GFN1-xTB (tight binding) predicts that W2MoReS8 (space group P-6m2) (remark: doubtful: it relaxed to a cell whose proportions differ from the given one's by over 8%) has a volume of the conventional unit cell of 207.3 Å³ and a number of formula units Z of 1.
PW91 gives matlockite-type BaFI a unit cell volume (Z = 2) of 180.5 Å³.
DFT-r2SCAN gives RbAlO2 (rubidium aluminate) (space group No. 122) a unit cell volume of 247.4 Å³ and a number of formula units Z of 4.
EAM (force field) predicts that Pb14 Pd5 Pt1 (space group No. 107) has a volume of the conventional unit cell of 1095 Å³, a number of atoms in the cell of 40 and a volume per atom of 27.39 Å³.
SevenNet-0 (machine-learned potential) predicts that B27 titanium monosilicide has a unit-cell volume of 119.6 Å³ and a number of atoms in the cell of 8.
DFT-PBE predicts that Cu3Au-type PdCu3 has a conventional cell volume of 51.24 Å³, a number of formula units Z of 1 and a volume per atom of 12.81 Å³.
HSEsol gives O6 Ra2 Te1 Zn1 (space group No. 225) a cell volume V (40 atoms) of 547.6 Å³.
vdW-DF-C09 gives Ag1 Au1 K4 Sb2 (space group No. 12) a volume of the unit cell of 507.0 Å³ and a number of atoms in the cell of 16.